First-principles data

- Al4FeTh2Ge2 [I4/mmm]: r2SCAN net magnetic moment per formula unit 0.00 μB
- Ca3Al2C2O2 [R-3m]: HSE06 net magnetic moment per formula unit 0.00 μB
- Co2SeS3 [R-3]: r2SCAN net magnetic moment per formula unit 2.00 μB
- CoRuCu10 [Pm]: PBEsol (remark: doubtful; another spin order may be lower) net magnetic moment per formula unit 1.49 μB
- CdBe4Po5 [I-4]: SCAN net magnetic moment per formula unit 0.00 μB
- PdMgSr [P-62m]: r2SCAN net magnetic moment per formula unit 0.00 μB
- Mn2OTe [R-3m]: PBEsol net magnetic moment per formula unit 0.00 μB
- rubidium hexaboride (RbB6) [Pm-3m]: r2SCAN net magnetic moment per formula unit 0.00 μB
- Co3Ni11Na3O28 [P1]: r2SCAN+rVV10 (remark: the magnetic order is undecided) net magnetic moment per formula unit 0.43 μB
- TiCo7 [Fm-3m]: TPSS (remark: doubtful) net magnetic moment per formula unit 9.69 μB
- NaZnScSe3 [Pnma]: r2SCAN+rVV10 net magnetic moment per formula unit 0.00 μB
- LaLi3Sb2 [P-3m1]: PBE net magnetic moment per formula unit 0.00 μB
- Al2Co3Si [P-3m1]: PBEsol net magnetic moment per formula unit 1.21 μB
- AlFe2C [P6_3/mmc]: r2SCAN net magnetic moment per formula unit 0.00 μB
- Pd(IO3)2 [Pbca]: r2SCAN+rVV10 net magnetic moment per formula unit 0.00 μB
- SnBa2 [Pnma]: r2SCAN net magnetic moment per formula unit 0.00 μB
- ZnMgSe2 [Pmn2_1]: r2SCAN+rVV10 net magnetic moment per formula unit 0.00 μB
- KCu3P3O8F6 [C2/c]: r2SCAN+U+rVV10 (remark: the magnetic order is undecided) net magnetic moment per formula unit 3.00 μB
- Au2AlO2 [P-3m1]: r2SCAN net magnetic moment per formula unit 0.00 μB
- SrLaVMoO6 [P21]: r2SCAN net magnetic moment per formula unit 0.00 μB
- AlCr [Pm-3m]: LDA+SOC (remark: not the ground state) net magnetic moment per formula unit 2.57 μB
- ThSc8N9 [P-3m1]: r2SCAN net magnetic moment per formula unit 0.00 μB
- Zn2AlSbTe2 [Imm2]: r2SCAN+rVV10 net magnetic moment per formula unit 0.00 μB
- K3O2I [P4/mmm]: r2SCAN+rVV10 net magnetic moment per formula unit 0.00 μB
- Pd5Fe [R32]: r2SCAN net magnetic moment per formula unit 5.00 μB
- Cs2Cu3PaCl12 [R-3m]: r2SCAN+U+rVV10 net magnetic moment per formula unit 0.00 μB
- HgAl2Te4 [I-4]: HSE06+D3 net magnetic moment per formula unit 0.00 μB
- anti-K2NiF4-type K4OBr2: optB86b-vdW net magnetic moment per formula unit 0.00 μB
- La3Ga5O12 [Ia-3d]: HSE06 net magnetic moment per formula unit 0.00 μB
- AlGaN2 [P3m1]: r2SCANh net magnetic moment per formula unit 0.00 μB
- H2CoSeO5 [C2/c]: PBE+U (remark: other calculations of this phase find no net moment) net magnetic moment per formula unit 3.00 μB
- Ni7YLa [R3m]: r2SCAN+rVV10 (remark: another spin order may be lower) net magnetic moment per formula unit 1.67 μB